| crystal | symmetry | theory | energy to promote an f electron to empty band states (Hubbard-I limit) [eV] |
|---|---|---|---|
| SmInSn2 | P4/mmm | DFT (PBEsol) | 5.9 |